Simulation summary

1. Mg5Ag6Pb (Immm, No. 71): PET-MAD-S 1.6 (machine-learned potential) cell volume (24 atoms) 452.6 Å³, volume per atom 18.86 Å³
2. LiCr(SeO3)2 (P3, No. 143): r2SCAN+U cell volume (Z = 3) 381.3 Å³
3. TiSiC2 (P6_3mc, No. 186): PBEsol cell volume 92.31 Å³, number of atoms in the cell 8
4. Tm5TaN6 (C2/m, No. 12): r²SCAN cell volume 308.9 Å³, number of formula units Z 2
5. cubic cesium hexabromostannate: revPBE cell volume (36 atoms) 1635 Å³, volume per atom 45.42 Å³
6. RhPd2 (C2/m, No. 12): PBE cell volume 178.4 Å³, number of atoms in the cell 12
7. Ti4CrPd3 (P4/mmm, No. 123): r²SCAN cell volume (Z = 1) 120.4 Å³
8. YAg (Pm-3m): HSE06 cell volume (2 atoms) 48.34 Å³
9. LiCoV4O8 (R3m, No. 160): r²SCAN cell volume (hexagonal axes, Z = 3) 426.7 Å³
10. Nb4Ni3PtSi8 (I-42m): PET-OMat-S (machine-learned potential) cell volume (32 atoms) 460.1 Å³, volume per atom 14.38 Å³
11. LiHgReO4 (F-43m): r²SCAN cell volume 605.1 Å³, number of formula units Z 4
12. tetragonal BaTiO3 (P4mm): r2SCAN+rVV10 cell volume (5 atoms) 63.97 Å³, volume per atom 12.79 Å³
13. MoSTe (R3m): r2SCAN+D3(BJ) cell volume (hexagonal axes) 191.1 Å³, number of formula units Z 3, volume per atom 21.24 Å³
14. lithium scandate (LiScO2) (R-3m, No. 166): r²SCAN cell volume (hexagonal axes) 149.6 Å³, number of atoms in the cell 12, volume per atom 12.47 Å³
15. CdIrZn2 (I-4m2, No. 119): PET-OMat-S (machine-learned potential) cell volume (Z = 2) 125.6 Å³
16. CuNi2PtO5 (Cmcm, No. 63): r2SCAN+U cell volume (36 atoms) 389.5 Å³